DFT results

crystal & symmetry & system & experiment & method & remark & result \\
\hline
Na$_{2}$KP$_{3}$O$_{9}$ & P-1 & F$_{\mathrm{O}}$ defect, Wyckoff position 2i (0.39, 0.11, 0.23), at the chemical potential limit that most favours the defect & - & r2SCAN with HSE06 band edges & - & formation energy with Fermi level in mid gap 0.95 eV \\
magnesium cadmium oxide MgCdO$_{2}$ & Pna2$_{1}$ & - & - & DFT-HSE06 & - & calculated least direct gap 2.89 eV; density 5.06 g/cm³; energy above competing phases 53 meV/atom \\
CrB-type nickel monoboride & - & - & density = 7.13 g/cm³ (CrB type) & DFT-r2SCAN & - & density 7.31 g/cm³; energy above competing phases 2 meV/atom; cohesive energy 5.67 eV/atom; states at Fermi level 0.26 per eV per atom \\
intermetallic Ba$_{4}$SrAg & P2$_{1}$/m & - & - & DFT-r2SCAN & - & magnetic moment 0.14 μB per atom \\
lanthanum iridium oxide La$_{6}$IrO$_{12}$ & R-3 & - & - & HISS & - & calculated gap between filled and empty levels 2.836 eV; largest spin moment on one atom 1.625 μB \\
copper magnesium iridium oxide CuMg$_{2}$IrO$_{6}$ & P1 & - & - & DFT-r2SCAN & - & cohesive energy with spin-orbit coupling 4.69 eV/atom \\
Si$_{2}$Ge$_{3}$C & Imm2 & (001) in-plane biaxial strain of +1% & - & MACE-MPA-0 (machine-learned potential) & - & lowest optical phonon at the zone centre (negative if imaginary) 100.0 cm⁻¹ \\
intermetallic MgMnCu$_{4}$In$_{2}$ & P4/mmm & - & - & r2SCAN with spin–orbit coupling & - & spin magnetisation 0.39 T \\
Cr$_{3}$TiP$_{6}$O$_{24}$ & P1 & - & - & r2SCAN+U & - & electrons per atom (filled shells, Cr 3d) 3.9; band centre from the valence band top (filled shells, Cr 3d) -3.71 eV; electrons per atom (filled shells, Ti 3d) 1.9; band centre from the valence band top (filled shells, Ti 3d) -4.13 eV; electrons per atom (filled shells, P 3p) 1.0; band centre from the valence band top (filled shells, P 3p) -5.39 eV \\
Ag$_{2}$SrGeS$_{4}$ & I222 & - & - & r2SCAN with spin–orbit coupling & The undoped crystal's own electrons and holes change the coefficient by 10 μV/K or more up to 10¹⁸ per cm³ at 900 K, and the second set's often at heavier doping and lower temperature too. Those values hang on the gap, and on giving electrons and holes the same relaxation time. r2SCAN usually makes a gap too narrow. HSE06 gives these bands a gap of 1.41 eV & undoped conductivity over relaxation time (600 K) 0.00076 ×10¹⁸ per Ω m s; undoped conductivity over relaxation time (900 K) 0.022 ×10¹⁸ per Ω m s \\
hexagonal GST-225 & - & - & - & r2SCAN+rVV10 & - & mean phonon frequency (Ge) 119 cm-1; mean phonon frequency (Sb) 89 cm-1; mean phonon frequency (Te) 92 cm-1 \\
intermetallic CoPtNiGa & P4/nmm & - & - & DFT (LDA) & doubtful: it includes the strain energy of another functional's geometry & formation energy -0.27 eV per atom \\